* Ba₃In₂O₆(001) (I4/mmm)/Li₂AgSb(100) (F4̄3m) interface: r²SCAN+rVV10 work of separation 1.08 J/m², shortest distance across 1.77 Å, interface dipole -0.762 eV